Simulation summary

crystal  symmetry  system  expt.  method  remark  γ_surf [J m⁻²]
NbO  Pm-3m  (110) surface, 9.9 Å film  -  CHGNet 0.3.0 (machine-learned potential)  -  1.4
NiAs-type NiBi (0001)  -  a half-occupied layer of Bi termination above Ni  -  r²SCAN  -  1.1
PbZrF6 (001)  Cmme, #67  Pb termination above 4 F  -  r²SCAN  -  0.4
NbW2B (170)  Cmcm, #63  -  -  PBEsol  -  3.5
Ta4GaC3 (10-12)  P6_3/mmc, #194  -  -  r²SCAN  -  2.4
Cu2ScSe3  C2/m  (20-1) surface  -  r²SCAN  -  0.3
Cu2AlBSe4 (102)  I-4, #82  -  -  r²SCAN  -  0.5
NaBa3O2 (100)  P2_1/m, #11  -  -  r²SCAN  -  0.2
Ag2PdWS4  P-42m  (210) surface  -  r²SCAN  may be polar  0.3
LuMoO4 (-221)  P-1, #2  -  -  r²SCAN  perhaps lowered by a distortion  1.2
NaLi2Ag2  P4/mmm  (001) surface  -  r²SCAN  -  0.5
CsSmMnSe3  Cmcm  (011) surface, ending in Mn over Se  -  r2SCAN+rVV10  -  0.5
W4Mo3 (11-20)  R3m, #160  6.7 Å film  -  EAM (force field)  -  2.4
Au3Al2 (10-11)  R-3m, #166  10.5 Å film  -  HSE06  doubtful: it includes the strain energy of another functional's geometry  0.9
Ti5Sn  P21/m  (010) surface  -  r²SCAN  -  1.8
Ag2TeS (100)  Cmc2_1, #36  11.1 Å film  -  r2SCAN+rVV10  doubtful: it includes the strain energy of another functional's geometry  0.4
LiBe4In4Al5Si6N20  Pc  (110) surface  -  r²SCAN  may be polar  2.2
4H-Ge  P63/mmc  (0001) surface, ending in Ge over Ge, pattern: 2 of 2 that end so  Ge (Fd-3m): surface energy 1.06 J/m² ({111} implied)  r²SCAN  -  1.4
Mn2CoSi (112)  P4/nmm, #129  -  -  r²SCAN  -  1.8
SnS (010)  P2_12_12_1, #19  14.8 Å film  -  HSE06  -  0.3
V2TiO5 (001)  Cmcm, #63  14.6 Å film  -  r²SCAN  -  1.2
MgSn2S3  Pnma  (001) surface  -  r²SCAN  -  0.2
spinel ZnCo2O4 (311)  -  no spin  -  r²SCAN  -  2.3
Nb3Mo3SnGe  R3  (12-32) surface  -  r²SCAN  -  2.4
Mg4Sc3Ag  P4/mmm  (110) surface, 12.3 Å film  -  SOGGA  doubtful: it includes the strain energy of another functional's geometry  1.2
zinc-blende CuBr (210)  -  -  -  r2SCAN+rVV10  -  0.3
Sc4AsTe3 (201)  Cmmm, #65  -  -  r2SCAN+rVV10  -  0.6
Pb3Te2Se  P-3m1  (01-13) surface  -  r2SCAN+rVV10  -  0.4
Zr2P4O13S (110)  C2, #5  -  -  r2SCAN+rVV10  -  0.7
Tl4Sb4TeS7 (01-15)  R3m, #160  -  -  r2SCAN+rVV10  -  0.3
MgYAl (10-10)  P-62m, #189  12.6 Å film  -  PET-OMAD-S (machine-learned potential)  -  1.3
RaZrF6  Fm-3m  (100) surface  -  r²SCAN  -  0.2